First-principles data

Within r²SCAN, BaCN2 (space group R-3m) is found to have an electron DOS mass of 0.587 m_0, an electron effective mass in the lightest direction of 0.585 m_0, a m*_e along the heaviest axis of 0.61 m_0, a min[E_CB2(k) − E_CB1(k)] for k near the CBM of 2.81 eV, a m*_DOS,h of 5.289 m_0 and a smallest principal effective mass of holes of 0.83 m_0.
zinc germanate (space group I-42d, no. 122) was studied in r²SCAN, where its electron DOS mass equals 0.28 m_0, its electron effective mass in the lightest direction equals 0.28 m_0, its m*_e along the heaviest axis equals 0.29 m_0, its vertical energy gap from the conduction band edge to the next band up equals 3.40 eV, its m*_DOS,h equals 15.43 m_0 and its smallest principal effective mass of holes equals 4.71 m_0.
α-hafnium nitride chloride was studied in r2SCAN+D4, where its electron DOS mass equals 1.61 m_0, its minimum energy separation to the next conduction band for states near the CBM equals 0.71 eV, its electron effective mass in the lightest direction equals 0.33 m_0, its vertical energy gap from the conduction band edge to the next band up equals 0.79 eV, its m*_DOS,h equals 1.48 m_0 and its minimum energy spacing between the highest and second-highest valence bands near the band edge equals 1.06 eV.
thallium indium disulfide-III was studied in r2SCAN+rVV10, where its electron DOS mass equals 0.49 m_0, its electron effective mass in the lightest direction equals 0.30 m_0, its m*_e along the heaviest axis equals 0.31 m_0, its vertical energy gap from the conduction band edge to the next band up equals 1.33 eV, its m*_DOS,h equals 1.22 m_0 and its smallest principal effective mass of holes equals 0.16 m_0.
alpha-strontium cyanamide was studied in r²SCAN, where its electron DOS mass equals 0.68 m_0, its electron effective mass in the lightest direction equals 0.52 m_0, its m*_e along the heaviest axis equals 0.93 m_0, its vertical energy gap from the conduction band edge to the next band up equals 0.65 eV, its m*_DOS,h equals 3.47 m_0 and its smallest principal effective mass of holes equals 0.89 m_0.
Within r2SCAN+rVV10, Tl₂PtSiS₄ (space group I4/mcm, no. 140) is found to have an electron DOS mass of 0.854 m_0, an electron effective mass in the lightest direction of 0.151 m_0, a m*_e along the heaviest axis of 1.356 m_0, a vertical energy gap from the conduction band edge to the next band up of 0.77 eV, a m*_DOS,h of 0.52 m_0 and a smallest principal effective mass of holes of 0.427 m_0.
BaZn₂ThO₅ (space group P4/mmm, no. 123) was studied in r²SCAN, where its electron DOS mass equals 0.34 m_0, its electron effective mass in the lightest direction equals 0.30 m_0, its m*_e along the heaviest axis equals 0.45 m_0, its vertical energy gap from the conduction band edge to the next band up equals 1.50 eV, its m*_DOS,h equals 2.56 m_0 and its smallest principal effective mass of holes equals 0.75 m_0.
Within r²SCAN, α-SnS (space group Pnma) is found to have an electron DOS mass of 0.44 m_0, an electron effective mass in the lightest direction of 0.16 m_0, a m*_e along the heaviest axis of 0.39 m_0, a vertical energy gap from the conduction band edge to the next band up of 0.87 eV, a m*_DOS,h of 0.76 m_0 and a smallest principal effective mass of holes of 0.20 m_0. Experimentally, SnS (Pnma) has an electron mass of 0.45 m_e (orthorhombic, density-of-states) and a hole mass of 0.95 m_e (orthorhombic, density-of-states).
rubidium tetrachloromanganate(II) (space group I4/mmm, no. 139) was studied in r2SCAN+rVV10, where its electron DOS mass equals 9.23 m_0, its electron effective mass in the lightest direction equals 5.42 m_0, its vertical energy gap from the conduction band edge to the next band up equals 0.14 eV, its m*_DOS,h equals 4.79 m_0, its smallest principal effective mass of holes equals 5.55 m_0 and its m_h* along the heaviest direction equals 5.95 m_0.
gold(I) iodide (space group Cmme, no. 67) was studied in r2SCAN+rVV10, where its electron DOS mass equals 1.32 m_0, its electron effective mass in the lightest direction equals 0.31 m_0, its m*_e along the heaviest axis equals 1.00 m_0, its vertical energy gap from the conduction band edge to the next band up equals 0.08 eV, its m*_DOS,h equals 0.46 m_0 and its smallest principal effective mass of holes equals 0.24 m_0.
Within r2SCAN+rVV10, Mg5SiSb2 (space group R-3m) is found to have an electron DOS mass of 0.54 m_0, an electron effective mass in the lightest direction of 0.22 m_0, a m*_e along the heaviest axis of 0.26 m_0, a vertical energy gap from the conduction band edge to the next band up of 0.23 eV, a m*_DOS,h of 0.51 m_0 and a smallest principal effective mass of holes of 0.13 m_0.
Within r²SCAN, rock-salt calcium telluride (space group Fm-3m, no. 225) is found to have an electron DOS mass of 0.97 m_0, an electron effective mass in the lightest direction of 0.375 m_0, a m*_e along the heaviest axis of 0.375 m_0, a vertical energy gap from the conduction band edge to the next band up of 2.10 eV, a m*_DOS,h of 1.161 m_0 and a smallest principal effective mass of holes of 0.611 m_0.
silver tetrachloroaurate (space group C2/c, no. 15) was studied in r²SCAN, where its electron DOS mass equals 1.54 m_0, its electron effective mass along the lightest direction (r2SCAN) equals 0.69 m_0, its m*_e along the heaviest axis equals 4.25 m_0, its vertical energy gap from the conduction band edge to the next band up equals 0.47 eV, its m*_DOS,h equals 1.82 m_0 and its smallest principal effective mass of holes equals 1.20 m_0.
Within r²SCAN, ZnAl2GeO6 (space group R3) is found to have an electron DOS mass of 0.35 m_0, an electron effective mass in the lightest direction of 0.35 m_0, a m*_e along the heaviest axis of 0.39 m_0, a vertical energy gap from the conduction band edge to the next band up of 3.10 eV, a m*_DOS,h of 4.40 m_0 and a smallest principal effective mass of holes of 1.90 m_0.
Ba8HfSn7O24 (space group Pm-3m) was studied in r²SCAN, where its electron DOS mass equals 0.26 m_0, its electron effective mass in the lightest direction equals 0.27 m_0, its m*_e along the heaviest axis equals 0.27 m_0, its vertical energy gap from the conduction band edge to the next band up equals 2.90 eV, its m*_DOS,h equals 6.48 m_0 and its smallest principal effective mass of holes equals 2.02 m_0.
Within r²SCAN, gamma-manganese sulfide is found to have an electron DOS mass of 3.20 m_0, an electron effective mass in the lightest direction of 1.52 m_0, a m*_e along the heaviest axis of 5.43 m_0, a vertical energy gap from the conduction band edge to the next band up of 0.11 eV, a m*_DOS,h of 6.59 m_0 and a smallest principal effective mass of holes of 3.77 m_0.